In3GaO6 [Ia-3], Co incorporated on the Ga sublattice, at the defect's most favorable μ limit
functional: r²SCAN with HSE06 band edges
defect formation energy at the valence band maximum (q = +2): -1.06 eV
defect formation energy at the valence band maximum (q = 0): 0.55 eV
defect formation energy at the valence band maximum (q = -1): 3.11 eV

CaPt3O6 [Cmmm], Cl on O's site, site 8p at 0.21 0.37 0, in the growth that favours it most
functional: r²SCAN with HSE06 band edges
remark: further charges may be stable
defect formation energy at the valence band maximum (q = +1): 2.64 eV

AgCd2InSe4 [I-42m], Cd vacancy, at the defect's most favorable μ limit
functional: r²SCAN+rVV10 with HSE06 band edges
remark: further charges may be stable
defect formation energy at the valence band maximum (q = +2): 1.95 eV
defect formation energy at the valence band maximum (q = -1): 2.07 eV
defect formation energy at the valence band maximum (q = -2): 2.74 eV

Ag2MgGeS4 [I-4], Li on Mg's site, in the growth that favours it most
functional: r²SCAN with HSE06 band edges
remark: further charges may be stable
defect formation energy at the valence band maximum (q = +1): 1.18 eV
defect formation energy at the valence band maximum (q = 0): 0.69 eV
defect formation energy at the valence band maximum (q = -1): 1.20 eV

AlTaO4 [C2/m], Si incorporated on the Al sublattice, at the defect's most favorable μ limit
functional: r²SCAN with HSE06 band edges
remark: further charges may be stable
defect formation energy at the valence band maximum (q = +1): -3.14 eV
defect formation energy at the valence band maximum (q = 0): 1.83 eV

CdGaSbSe [R3m], In incorporated on the Cd sublattice, at the defect's most favorable μ limit
functional: r²SCAN+rVV10 with HSE06 band edges
defect formation energy at the valence band maximum (q = +1): -0.25 eV
defect formation energy at the valence band maximum (q = 0): 0.71 eV
defect formation energy at the valence band maximum (q = -1): 2.27 eV

Mg2GaPN4 [Pmn21], Li incorporated on the Mg sublattice, at the defect's most favorable μ limit
functional: r²SCAN with HSE06 band edges
remark: further charges may be stable
defect formation energy at the valence band maximum (q = 0): 1.75 eV
defect formation energy at the valence band maximum (q = -1): 2.75 eV

Si2(CN2)N2 [Aea2], B incorporated on the Si sublattice, in equilibrium with the competing phases the host would decompose into
functional: r²SCAN with HSE06 band edges
remark: further charges may be stable
defect formation energy at the valence band maximum (q = 0): 2.29 eV
defect formation energy at the valence band maximum (q = -1): 4.07 eV

rhombohedral BaTiO3 [R3m], O vacancy, at the defect's most favorable μ limit
functional: r²SCAN with HSE06 band edges
remark: further charges may be stable
defect formation energy at the valence band maximum (q = +2): -6.42 eV

Ag2InAlTe4 [I-4], Al vacancy, at the defect's most favorable μ limit
functional: r²SCAN+rVV10 with HSE06 band edges
defect formation energy at the valence band maximum (q = -3): 3.98 eV

SbP5O14 [Pnma], interstitial Sb, in the growth that favours it most
functional: r²SCAN with HSE06 band edges
remark: further charges may be stable
defect formation energy at the valence band maximum (q = +5): -10.51 eV
defect formation energy at the valence band maximum (q = +4): -8.59 eV
defect formation energy at the valence band maximum (q = +3): -7.58 eV
defect formation energy at the valence band maximum (q = +2): -3.54 eV
defect formation energy at the valence band maximum (q = +1): -0.89 eV